Simulation summary

Crystal & Functional & Remark & Result \\
\hline
W$_{5}$Si$_{3}$(101) grown on SnWO$_{4}$(010) & r2SCAN+rVV10 & this method failed a lab check: work of separation & ideal work of separation 1.73 J/m^2 \\
Tl(0001) on SiO2(100) (rutile structure) & r2SCAN+rVV10 & this method failed a lab check: a work of adhesion's change between two substrates & ideal work of separation 0.330 J/m^2; adhesion energy W$_{ad}$ (capped at twice the metal's surface energy) 0.329 J/m^2; contact angle 107 deg \\